Compound, Space group, Theory, Result
orthorhombic Zr2Cu2Al3, Cmcm, DFT (r2SCAN), energy above hull (E_hull) 108 meV/atom; atomization energy per atom 4.68 eV per atom; N(EF) 0.29 per eV per atom; unenhanced Sommerfeld coefficient γ 4.76 mJ/(mol K²); ρ 5.51 g/cm³
Pa2Fe2Ge2C, C2/m, DFT (r2SCAN), energy above hull (E_hull) 0.0 meV/atom; atomization energy per atom 5.74 eV per atom; N(EF) 0.43 per eV per atom; unenhanced Sommerfeld coefficient γ 7.00 mJ/(mol K²); ρ 10.61 g/cm³; formation enthalpy with spin-orbit coupling -0.410 eV per atom
rhombohedral La3Pt8Ag, R3m, DFT (r2SCAN), energy above hull (E_hull) 0.0 meV/atom; atomization energy per atom 6.02 eV per atom; N(EF) 0.57 per eV per atom; unenhanced Sommerfeld coefficient γ 16.2 mJ/(mol K²); ρ 14.93 g/cm³; formation enthalpy with spin-orbit coupling -0.980 eV per atom
monoclinic Sr2GaAsN, P2_1/m, DFT (r2SCAN), energy above hull (E_hull) 115 meV/atom; atomization energy per atom 3.73 eV per atom; N(EF) 0.25 per eV per atom; unenhanced Sommerfeld coefficient γ 2.95 mJ/(mol K²); ρ 4.78 g/cm³
orthorhombic MgCoGa, Pmmm, DFT (r2SCAN), energy above hull (E_hull) 92 meV/atom; atomization energy per atom 3.20 eV per atom; N(EF) 0.019 per eV per atom; unenhanced Sommerfeld coefficient γ 0.12 mJ/(mol K²); ρ 5.15 g/cm³
tetragonal CaPd2Au, P4/mmm, DFT (r2SCAN), energy above hull (E_hull) 8 meV/atom; atomization energy per atom 4.06 eV per atom; N(EF) 0.29 per eV per atom; unenhanced Sommerfeld coefficient γ 2.72 mJ/(mol K²); ρ 10.59 g/cm³; formation enthalpy with spin-orbit coupling -0.634 eV per atom
monoclinic Ta2Nb4C3As3, C2/c, DFT (r2SCAN), energy above hull (E_hull) 23 meV/atom; atomization energy per atom 6.82 eV per atom; N(EF) 0.31 per eV per atom; unenhanced Sommerfeld coefficient γ 8.9 mJ/(mol K²); ρ 9.61 g/cm³; formation enthalpy with spin-orbit coupling -0.727 eV per atom
rhombohedral Ti2Co3Ge2, R3m, DFT (r2SCAN), energy above hull (E_hull) 15 meV/atom; atomization energy per atom 4.99 eV per atom; N(EF) 0.52 per eV per atom; unenhanced Sommerfeld coefficient γ 8.61 mJ/(mol K²); ρ 7.55 g/cm³
orthorhombic Hf2Cu3Ga, Fmmm, DFT (r2SCAN), energy above hull (E_hull) 70 meV/atom; atomization energy per atom 4.80 eV per atom; N(EF) 0.69 per eV per atom; unenhanced Sommerfeld coefficient γ 9.84 mJ/(mol K²); ρ 11.03 g/cm³; formation enthalpy with spin-orbit coupling -0.253 eV per atom
tetragonal ScHf5Si4, P4/m, DFT (r2SCAN), energy above hull (E_hull) 26 meV/atom; atomization energy per atom 6.26 eV per atom; N(EF) 0.62 per eV per atom; unenhanced Sommerfeld coefficient γ 14.5 mJ/(mol K²); ρ 9.64 g/cm³; formation enthalpy with spin-orbit coupling -0.816 eV per atom
ScRuIrSi, F-43m, DFT (r2SCAN), energy above hull (E_hull) 43 meV/atom; atomization energy per atom 6.42 eV per atom; N(EF) 0.018 per eV per atom; unenhanced Sommerfeld coefficient γ 0.16 mJ/(mol K²); ρ 10.75 g/cm³; formation enthalpy with spin-orbit coupling -0.876 eV per atom
rhombohedral Sc2SnP, R-3m, DFT (r2SCAN), energy above hull (E_hull) 31 meV/atom; atomization energy per atom 4.84 eV per atom; N(EF) 0.36 per eV per atom; unenhanced Sommerfeld coefficient γ 3.36 mJ/(mol K²); ρ 4.58 g/cm³; formation enthalpy with spin-orbit coupling -1.164 eV per atom